Calculated properties

| Formula | Symmetry | Theory | Result |
|---|---|---|---|
| Ba2Sr4Ca | C2/m | r2SCAN | cell volume (Z = 2) 812.8 Å³ |
| LaHfNbO5 | P2/c | r2SCAN | cell volume 880.0 Å³; number of formula units Z 8 |